Simulation summary

| crystal | symmetry | method | result |
|---|---|---|---|
| IrNiCu<sub>4</sub> | P4/mmm, no. 123 | r²SCAN | volume of the unit cell 71.04 Å³; number of formula units Z 1 |
| Mg<sub>4</sub>Zn<sub>4</sub>Te<sub>3</sub>Se<sub>5</sub> | P1, no. 1 | r²SCAN | volume of the unit cell 428.5 Å³; number of formula units Z 1 |
| CdS | Cmcm, no. 63 | PBE | volume of the unit cell 204.9 Å³; number of formula units Z 4; volume per atom 25.61 Å³ |
| W2MoS6O3 | Cmmm | PET-MAD-S 1.6 (machine-learned potential) | volume of the unit cell (Z = 2) 536.3 Å³; volume per atom 22.35 Å³ |
| KTaAs<sub>2</sub> | I-42d, no. 122 | WC | volume of the unit cell 529.5 Å³; number of formula units Z 4; volume per atom 33.09 Å³ |
| Sr2CdZn3 | Imm2 | r²SCAN | volume of the unit cell 319.4 Å³; number of atoms in the cell 12; volume per atom 26.62 Å³ |
| MnCoZn4 | Immm | r²SCAN | volume of the unit cell 159.1 Å³; number of formula units Z 2 |
| chalcopyrite NaPN2 | I-42d | LDA | volume of the unit cell (16 atoms) 168.9 Å³ |